First-principles data

According to PET-OMat-S (machine-learned potential), IrCuAl2 (space group P4/mmm) has a VRH shear modulus G of 36.42 GPa, a polycrystalline Young's modulus (Hill) of 101.9 GPa, an elastic constant C11 of 275.1 GPa, an elastic constant C12 of 75.35 GPa, an elastic constant C13 of 149.6 GPa and an elastic constant C33 of 222.7 GPa.
At the HSE06, on r2SCAN+rVV10's cells level, Rb₆SnI₁₀ (space group No. 163) shows a HSE06 band gap volume deformation potential of 2.47 eV and a HSE06 gap pressure coefficient ∂E_g/∂p of -174.9 meV per GPa.
As measured, unstrained BP (adamantine, F-43m) has a band gap of 2.0 eV (300 K). According to GLLB-SC, zinc-blende boron phosphide (space group No. 216) ([111] axis strained by +2%, remaining dimensions unchanged) has a calculated energy gap of 1.75 eV.
At the r2SCAN level, GeTe₃I₂ (space group No. 164) shows a m_h* along the heaviest direction of 5.01 mₑ, a splitting between the top two valence bands at the VBM of 0.47 eV, a smallest splitting between the lowest and next conduction bands near the conduction band minimum of 0.25 eV, a closest approach in energy of the top valence band to the next lower band around the VBM of 0.37 eV and a mean in-plane m_e* (r²SCAN) of 0.17 mₑ.
At the r2SCAN level, Hf6Ni8Be15 (space group Fm-3m) shows a highest Γ-point phonon frequency without LO–TO splitting of 600 cm^-1, a lowest optic-mode frequency ω_opt,min of 81 cm^-1 and a root-mean-square vibrational frequency of 367 cm^-1.
At the vdW-DF-cx level, NiCu₃ (space group No. 221) shows a density of states N(E) averaged over approximately E_F ± 0.2 eV of 0.538 states/eV per atom.
At the r2SCAN level, BaZn₂ (space group No. 191) shows a spectral bandwidth of optical hyperbolicity of 0.00 eV, a chroma C* of 27, a lightness L* of 85, an a* of -8, a b* of 25 and a smallest principal value of ħω_p of 4.50 eV.
At the LDA level, PdRh₃ (space group No. 221) shows a density of states N(E) averaged over approximately E_F ± 0.4 eV of 1.653 states/eV per atom.
At the PET-OMat-S (machine-learned potential) level, Sc₃InB (space group No. 221) (fixed Sc₃InN cell) shows a lowest optical phonon frequency at Γ (imaginary shown as negative) of 137.2 cm^-1.
At the PBE+D3(BJ) level, a sheet of ordered Bi₂S₁.₅Te₁.₅ (space group No. 12) (1L) shows an energy of cleavage of 0.35 J/m^2.
At the r2SCAN+rVV10 level, MnUNSe (space group No. 129) shows a mass density of 9.63 g cm⁻³ and a cohesive energy of the solid of 5.48 eV/atom.
At the r2SCAN with spin-orbit coupling level, Lu(NH₃)I₃ (space group No. 6) shows a conduction-band-edge spin splitting calculated with r²SCAN of 3 meV, a single-axis spin fraction at the valence band edge in r²SCAN of 95 %, a r2SCAN spin splitting at the valence band maximum of 1 meV, a CBM Rashba splitting parameter calculated with r²SCAN of 0.04 eV Å and a Rashba parameter at the VBM (r2SCAN) of 0.08 eV Å.
At the r2SCAN level, YZn₂ (space group No. 191) shows a shear modulus of 48 GPa and a Young's modulus E of 118 GPa.
According to r2SCAN, V₂OsN (space group No. 194) has a net magnetization of 0.00 μB per atom.
At the r2SCAN+rVV10 level, CrBO3 (space group R-3c) shows an E_f of -2.58 eV/atom.
According to r2SCAN, HfSeS (space group No. 11) has a mean atomic volume of 25.3 Å^3/atom.